Computed values

hexagonal In2ZnAu (space group P6_3/mmc) / HSEsol (remark: doubtful: it relaxed to a cell whose proportions differ from the given one's by over 8%) / cell volume (Z = 2): 170.3 Å³ / volume per atom: 21.29 Å³
CrC6O6 (space group Pnma) / r2SCAN / cell volume V: 805.5 Å³ / number of formula units Z: 4
trigonal SnGe (space group P-3m1) / GFN1-xTB (tight binding) / unit cell volume: 114.2 Å³ / number of atoms in the cell: 4
Y2SnBi (space group R-3m) / r2SCAN / unit-cell volume (hexagonal axes, Z = 3): 369.8 Å³
orthorhombic Ti2ZrBa3O9 (space group Pmm2) / MACE-MPA-0 (machine-learned potential) / cell volume V (Z = 1): 212.7 Å³
cubic Li6NBr3 (space group Fm-3m) / PBE / unit cell volume: 731.6 Å³ / number of formula units Z: 4 / volume per atom: 18.29 Å³
Y2MnBBi (space group P4/mmm) / r²SCAN+rVV10 / cell volume (Z = 8): 894.8 Å³
wurtzite CdTe (space group P63mc) / r2SCAN / unit-cell volume: 141.1 Å³ / number of formula units Z: 2
tetragonal Al2Cu2MoV (space group P4mm) / r²SCAN+SOC / volume of the conventional unit cell (Z = 1): 81.94 Å³ / volume per atom: 13.66 Å³
tetragonal PtFe2B2 (space group P4/mbm) / SevenNet-l3i5 (machine-learned potential) / unit-cell volume: 99.47 Å³ / number of atoms in the cell: 10
orthorhombic HgYCsSe3 (space group Cmcm) / r2SCAN / volume of the conventional unit cell (24 atoms): 767.5 Å³
stannite copper cadmium germanium selenide (space group I-42m) / LDA / unit cell volume: 353.5 Å³ / number of formula units Z: 2
triclinic HgCa2Te4O10Cl2 (space group P-1) / r2SCAN / unit-cell volume (19 atoms): 342.4 Å³
cubic Nb3HfN4 (space group Pm-3m) / PET-OMAD-S (machine-learned potential) / unit cell volume (Z = 1): 85.52 Å³ / volume per atom: 10.69 Å³
tetragonal Al2CuAgSe4 (space group I-4) / r2SCAN / volume of the unit cell: 369.1 Å³ / number of formula units Z: 2 / volume per atom: 23.07 Å³
orthorhombic Zr2HfSiO8 (space group Amm2) / r2SCAN / unit cell volume (Z = 2): 258.1 Å³